Calculated properties

a dielectric-dependent hybrid + spin-orbit coupling run on SrZrO3/KTaO3 grown on SrZrO3(001) finished: hole barrier from the first layer into the second = -0.556 eV, computed first layer's gap = 5.93 eV, computed second layer's gap = 3.53 eV